compound  symmetry  method  remark  result
Sb2OCl8  P-1  r²SCAN+D3  -  total magnetic moment 0.00 μB per formula unit
Na2Ti3O7  P2_1/m  DFT (r2SCAN)  -  total magnetic moment 0.00 μB/formula unit
YB3C3  Pmma  DFT (r2SCAN)  -  total magnetic moment 0.00 μB/formula unit
HfZr4C4  C2/m  DFT (r2SCAN)  -  magnetic moment 0.00 μB/formula unit
Li2O2  Pmmn  DFT (r2SCAN)  -  net moment 0.00 μB/formula unit
Zr4CoNi3Ge4  P-43m  DFT (r2SCAN)  -  magnetic moment 0.99 μB per formula unit
GeNbTe  P4/nmm  r²SCAN+rVV10  -  total spin moment 0.00 μB per formula unit
NaTlCdTe2  I-4m2  r²SCAN+rVV10  -  total magnetic moment 0.00 μB/formula unit
MnFeCu4Ga6  I4/mmm  DFT (r2SCAN)  another spin order may be lower  magnetic moment per formula unit 5.01 μB
Co2Pt2Ni7  C2/m  optPBE-vdW  -  magnetic moment 8.35 μB per formula unit
BaLa3As3S  P2/m  DFT (r2SCAN)  -  magnetic moment per formula unit 0.00 μB
cubic CuFe2O4  Fd-3m  r²SCAN+rVV10  the magnetic order is undecided  net moment 1.00 μB/formula unit
IrAl15Bi8As8  C2  r²SCAN+rVV10  -  total magnetic moment 0.00 μB/formula unit
full-Heusler FeCo2Ge  -  DFT-PBEsol  -  net moment per formula unit 5.44 μB
LaYH4Cl2  Pm  r²SCAN+rVV10  -  net moment per formula unit 0.00 μB
Rh2Cu5NiPd4  I4mm  DFT-PBEsol  another spin order may be lower  total magnetic moment 1.89 μB/formula unit
Rb2LiFeO4  Cmc21  PBE0  -  magnetic moment 3.00 μB/formula unit
Bi2S3  P-3c1  rev-vdW-DF2  -  net moment 0.00 μB/formula unit
CsMnBr3  P63/mmc  LDA+SOC  not the ground state  total spin moment 5.00 μB/formula unit
CsCa(NO2)3  R3  hybrid DFT (HSE06)  -  total spin moment 0.00 μB/formula unit
ZrTaMn4  R3m  DFT (r2SCAN)  -  net magnetic moment 4.6 μB/formula unit
LiBO2  P2_1  r²SCAN+rVV10  -  magnetic moment 0.00 μB per formula unit
MnFeCo3Ni3  P4mm  DFT (r2SCAN)  another spin order may be lower  magnetic moment 13.31 μB/formula unit
Ni3Cd2Al2  I4/mmm  DFT (r2SCAN)  -  net moment per formula unit 0.00 μB
BaZrV2O8  P-3m1  DFT (r2SCAN)  -  total magnetic moment per formula unit 0.00 Bohr magnetons
Cu2ScAlO4  C2/m  DFT (r2SCAN)  -  total magnetic moment per formula unit 0.00 μB
CuNi3O4  Fmmm  rev-vdW-DF2  another spin order may be lower  net magnetic moment 2.99 μB per formula unit
MnFe2S4  C2/m  DFT-PBEsol  doubtful: the cells may be in different spin or electronic states, so their differences needn't come from the stated change  total magnetic moment 0.00 μB per formula unit
MnNiTe2  R-3m  DFT-PBE  doubtful; another spin order may be lower  total magnetic moment 3.26 μB/formula unit
ZrNb3Fe8  R3m  DFT (r2SCAN)  -  total spin moment per formula unit 16.80 μB
Ti4CrMoN6  C2/m  DFT (LDA)  another spin order may be lower  magnetic moment 2.18 μB/formula unit
LaTh4GaAs4  I4/m  r²SCAN+rVV10  -  magnetic moment 0.00 μB per formula unit